Computed values

magnesium selenite (space group Pnma), fluorine substituting for oxygen (F_O), Wyckoff position 8d at (0.18, 0.08, 0.36)
functional: DD-RSH-CAM
(+1/0) defect level above the top of the valence band: 3.15 eV
(+1/0) defect level below the bottom of the conduction band: 3.95 eV
(0/−1) defect level above the top of the valence band: 4.58 eV
(0/−1) defect level below the bottom of the conduction band: 2.52 eV

hafnium gold silicide (HfAuSi) (space group C2/m)
functional: r2SCAN meta-GGA
reflectivity at 450 nm: 49 %
reflectivity at 550 nm: 52 %
reflectivity at 633 nm: 50 %
reflectivity at 650 nm: 50 %